| Crystal | Symmetry | Theory | Undoped Seebeck coefficient (a, 300 K) [μV/K] | Undoped Seebeck coefficient (a, 600 K) [μV/K] | Undoped Seebeck coefficient (a, 900 K) [μV/K] | Undoped Seebeck coefficient (c, 600 K) [μV/K] | Undoped Seebeck coefficient (c, 900 K) [μV/K] |
|---|---|---|---|---|---|---|---|
| SnTa3S6 | P63/mcm | HSE06 + spin-orbit coupling | 10 | 20 | 28 | 10 | 21 |